Calculated properties

| Compound | Symmetry | Functional | Energy above the ground-state hull [meV per atom] | Crystal binding energy relative to isolated atoms [eV atom⁻¹] | Electronic density of states at the Fermi level N(EF) [per eV per atom] | γ_bare [mJ/(mol K²)] | ρ_calc [g/cm3] |
|---|---|---|---|---|---|---|---|
| Al4Pd2Zn | P4/mmm | DFT-r2SCAN | 60 | 3.95 | 0.24 | 3.92 | 5.90 |